DFT results

CsAg2OsBr8 in P-1; r2SCAN+rVV10; convex hull distance ΔE_hull: 42 meV per atom; energy of cohesion: 2.89 eV atom⁻¹; D(EF): 0.35 per eV per atom; bare electronic specific heat coefficient γ: 10.1 mJ/(mol K²); crystal density: 5.40 g/cm³; formation enthalpy with spin-orbit coupling: -0.593 eV atom⁻¹
Tb11CdAuGe8Si3O42 in C2/m; r2SCAN, harmonic, at constant volume; harmonic heat capacity CV at 298 K (r2SCAN): 1208 J/(mol K)
Hf3TiAs4 in P3m1; r2SCAN; convex hull distance ΔE_hull: 1 meV per atom; energy of cohesion: 5.53 eV atom⁻¹; D(EF): 0.34 per eV per atom; bare electronic specific heat coefficient γ: 6.48 mJ/(mol K²); crystal density: 9.56 g/cm³; formation enthalpy with spin-orbit coupling: -1.127 eV atom⁻¹
HfRuIr6 in P4/mmm; r2SCAN; convex hull distance ΔE_hull: 61 meV per atom; energy of cohesion: 7.31 eV atom⁻¹; D(EF): 0.76 per eV per atom; bare electronic specific heat coefficient γ: 14.40 mJ/(mol K²); crystal density: 20.18 g/cm³; formation enthalpy with spin-orbit coupling: -0.388 eV atom⁻¹
VFeMnGeN in Fmmm; PBEsol+DMFT; electronic specific heat coefficient: 30.730 mJ/(mol K²)
FeSiB in C2/m; PBEsol+DMFT at 600 K with a fixed double counting; DMFT magnetic-ion character of the band-edge states (lesser of the two edge values, 0 if there is no gap or a broad band defines it): 0.00 %; electronic heat capacity coefficient by DMFT: 13.68 mJ/(mol K²)
ThCoSn in P-62m; r2SCAN; convex hull distance ΔE_hull: 0.0 meV per atom; energy of cohesion: 5.08 eV atom⁻¹; D(EF): 0.27 per eV per atom; bare electronic specific heat coefficient γ: 1.89 mJ/(mol K²); crystal density: 10.8 g/cm³; formation enthalpy with spin-orbit coupling: -0.447 eV atom⁻¹
PdAu14In in Amm2; r2SCAN; convex hull distance ΔE_hull: 10 meV per atom; energy of cohesion: 3.47 eV atom⁻¹; D(EF): 0.29 per eV per atom; bare electronic specific heat coefficient γ: 11.0 mJ/(mol K²); crystal density: 17.62 g/cm³; formation enthalpy with spin-orbit coupling: -0.069 eV atom⁻¹
dolomite-type barium titanium borate (BaTi(BO3)2) in R-3; r2SCAN; S_vib at 50 K: 18 J/(mol K); S_vib at 100 K: 53 J/(mol K); S_vib at 200 K: 122 J/(mol K); S_vib at 298 K: 179 J/(mol K); S_vib at 600 K: 311 J/(mol K); S_vib at 1000 K: 426 J/(mol K)
LaNi3Zn2 in P6/mmm; r2SCAN; convex hull distance ΔE_hull: 0.0 meV per atom; energy of cohesion: 3.84 eV atom⁻¹; D(EF): 0.44 per eV per atom; bare electronic specific heat coefficient γ: 6.24 mJ/(mol K²); crystal density: 8.09 g/cm³
Mo2RhIr in Pmmm; PBEsol; min. optical phonon freq. at Γ (imag. as negative): 129.3 cm^-1; linear CTE α_avg (300 K): 6.661 ppm/°C; Grüneisen γ(300 K): 2.305; heat capacity Cp at 300 K: 97.24 J/(mol K); absolute entropy at 298.15 K: 128.24 J/(mol K)
amorphous W38Zr62 alloy; r2SCAN (remark: a learned potential made the glass); total DOS at the Fermi level: 0.97 per eV per atom; bare linear-in-T coefficient of the electronic specific heat: 2.8 ×10⁻⁴ k_B/K per atom